DFT results

We ran DFT (PBEsol) on AuInSb2 [P3m1] and found that its lowest Γ-point phonon frequency excluding acoustic modes (imaginary reported as negative) is 25.79 cm⁻¹. When FH4Li5 [R-3m] is calculated with DFT (PBEsol), the lowest Γ-point phonon frequency excluding acoustic modes (imaginary reported as negative) is 140.5 cm⁻¹, the average high-frequency dielectric constant is 3.781, the polarization-averaged long-wavelength refractive index is 1.945 and the birefringence (ne − no) is -0.097. We ran DFT (PBEsol) on Al5C3N [P63mc] (ε_biax = -1% in the (0001) plane) and found that its lowest Γ-point phonon frequency excluding acoustic modes (imaginary reported as negative) is 80.06 cm⁻¹, its average high-frequency dielectric constant is 7.201 and its polarization-averaged long-wavelength refractive index is 2.683. We ran PET-MAD-S 1.6 (machine-learned potential) on Au2SSnTe2 [P3m1] (lattice parameters set to In2SnSTe2 values) (remark: doubtful: a control may not isolate what it is meant to, or may not be quite as described) and found that its lowest Γ-point phonon frequency excluding acoustic modes (imaginary reported as negative) is -54.39 cm⁻¹. We ran DFT (PBEsol) on GeSn2 [P3m1] (ε_[0001] = +4.5%, uniaxial) and found that its lowest Γ-point phonon frequency excluding acoustic modes (imaginary reported as negative) is 24.64 cm⁻¹. We ran DFT (PBEsol) on Al4Rh3Ru [P4/mmm] and found that its lowest Γ-point phonon frequency excluding acoustic modes (imaginary reported as negative) is 97.41 cm⁻¹, its phonon contribution to the basal-plane electrical resistivity at room temperature is 5.008 micro-ohm cm, its c-axis electron-phonon resistivity at room temperature is 4.276 micro-ohm cm, its electron-phonon coupling constant λ is 0.100 and its electron mean free path λ (300 K) is 48.13 nm. We ran HISS on Mg2ScSn [P4/mmm] (2 GPa) and found that its lowest Γ-point phonon frequency excluding acoustic modes (imaginary reported as negative) is 154.3 cm⁻¹. When AlInS3 [Cmc21] is calculated with DFT (LDA), the lowest Γ-point phonon frequency excluding acoustic modes (imaginary reported as negative) is 43.37 cm⁻¹. We ran DFT (r2SCAN) on LiCaRuGa3 [R3m] (+0.75% biaxial strain in the (0001) plane) and found that its lowest Γ-point phonon frequency excluding acoustic modes (imaginary reported as negative) is 113.9 cm⁻¹. When CaGe2YZn2 [P-3m1] is calculated with DFT (PBEsol), the lowest Γ-point phonon frequency excluding acoustic modes (imaginary reported as negative) is 74.12 cm⁻¹. When Ge2Ru3Ta [P4/mmm] (ε_[001] = +1.6%, uniaxial) is calculated with HSEsol, the lowest Γ-point phonon frequency excluding acoustic modes (imaginary reported as negative) is 67.16 cm⁻¹. We ran DFT (r2SCAN) on AuS3SrY [Cmcm] and found that its lowest Γ-point phonon frequency excluding acoustic modes (imaginary reported as negative) is -28.83 cm⁻¹.